Calculated properties

Crystal & Space group & Theory & Result \\
\hline
Nb₃CuN & Cmcm & r2SCAN meta-GGA & cell volume (20 atoms) 282.4 Å³; volume per atom 14.12 Å³ \\
PbSi₆ & Cmmm & r2SCAN meta-GGA & volume of the conventional unit cell (154 atoms) 3373 Å³ \\